{"formula": "Eu1 Ge1 Li2 S4", "sg": "I-42m", "xc": "r2SCAN", "electrons per atom (filled shells, S 3p)": 4.8, "band centre from the valence band top (filled shells, S 3p) [eV]": -4.08}
{"formula": "YTi2CoIr", "sg": "I4mm", "xc": "r2SCAN", "electrons per atom (filled shells, Ir 5d)": 8.0, "band centre from the Fermi level (filled shells, Ir 5d) [eV]": -3.30}
{"formula": "Ag2 Cl6 Ir1 K1", "sg": "R-3", "xc": "r2SCAN+rVV10", "electrons per atom (filled shells, K 3p)": 6.0, "band centre from the valence band top (filled shells, K 3p) [eV]": -12.97, "electrons per atom (filled shells, Ag 4d)": 9.9, "band centre from the valence band top (filled shells, Ag 4d) [eV]": -1.91, "electrons per atom (filled shells, Ir 5d)": 7.4, "band centre from the valence band top (filled shells, Ir 5d) [eV]": -2.32}
{"formula": "Ge2 Ir2 Tb1", "sg": "P4/nmm", "xc": "r2SCAN", "electrons per atom (filled shells, Ge 4p)": 2.8, "band centre from the Fermi level (filled shells, Ge 4p) [eV]": -4.22}
{"formula": "N2 Pt1 Zr4", "sg": "Cmcm", "xc": "r2SCAN", "electrons per atom (filled shells, Zr 4d)": 2.8, "band centre from the Fermi level (filled shells, Zr 4d) [eV]": -2.79, "electrons per atom (filled shells, Pt 5d)": 8.8, "band centre from the Fermi level (filled shells, Pt 5d) [eV]": -4.18, "electrons per atom (filled shells, N 2p)": 4.1, "band centre from the Fermi level (filled shells, N 2p) [eV]": -4.82}
{"formula": "As2 Bi1 Na3 Sr2 Yb1", "sg": "Amm2", "xc": "r2SCAN+rVV10", "electrons per atom (filled shells, Yb 5d)": 1.5, "electrons per atom (filled shells, Yb 4f)": 13.9, "electrons per atom (filled shells, Bi 6s)": 1.7, "band centre from the Fermi level (filled shells, Bi 6s) [eV]": -11.28, "electrons per atom (filled shells, Bi 6p)": 4.6}
{"formula": "K3Ba3IrO8", "sg": "R-3m", "xc": "r2SCAN", "electrons per atom (filled shells, O 2p)": 5.1, "band centre from the Fermi level (filled shells, O 2p) [eV]": -2.01}
{"formula": "Ag2 In1", "sg": "C2/c", "xc": "r2SCAN", "electrons per atom (filled shells, Ag 4d)": 9.8, "band centre from the Fermi level (filled shells, Ag 4d) [eV]": -5.13, "electrons per atom (filled shells, In 5s)": 1.3, "band centre from the Fermi level (filled shells, In 5s) [eV]": -5.88, "electrons per atom (filled shells, In 5p)": 2.5, "band centre from the Fermi level (filled shells, In 5p) [eV]": -3.43}
{"formula": "Br6 Ca1 Cd1 Cs2", "sg": "P-3m1", "xc": "r2SCAN+rVV10", "electrons per atom (filled shells, Cs 5p)": 6.0, "band centre from the valence band top (filled shells, Cs 5p) [eV]": -6.60, "electrons per atom (filled shells, Cd 4d)": 10, "band centre from the valence band top (filled shells, Cd 4d) [eV]": -7.01, "electrons per atom (filled shells, Br 4p)": 5.7, "band centre from the valence band top (filled shells, Br 4p) [eV]": -1.12}
{"formula": "Ni6IrZn3", "sg": "P21/m", "xc": "r2SCAN", "electrons per atom (filled shells, Ni 3d)": 8.9, "band centre from the Fermi level (filled shells, Ni 3d) [eV]": -1.90, "electrons per atom (filled shells, Ir 5d)": 8.0, "band centre from the Fermi level (filled shells, Ir 5d) [eV]": -3.85, "electrons per atom (filled shells, Zn 3d)": 10, "band centre from the Fermi level (filled shells, Zn 3d) [eV]": -7.49}
{"formula": "Ag1 Cu1 Ge1 Hg1 Se4", "sg": "I-4", "xc": "r2SCAN+rVV10", "electrons per atom (filled shells, Ge 4s)": 1.3, "band centre from the Fermi level (filled shells, Ge 4s) [eV]": -10.09, "electrons per atom (filled shells, Ge 4p)": 2.2, "electrons per atom (filled shells, Se 4p)": 4.7, "band centre from the Fermi level (filled shells, Se 4p) [eV]": -3.42}
{"formula": "Fe1 Ga1 Ir1 Rh1", "sg": "F-43m", "xc": "r2SCAN", "electrons per atom (filled shells, Ga 4s)": 1.2, "band centre from the Fermi level (filled shells, Ga 4s) [eV]": -8.30, "electrons per atom (filled shells, Ga 4p)": 2.4, "band centre from the Fermi level (filled shells, Ga 4p) [eV]": -4.89}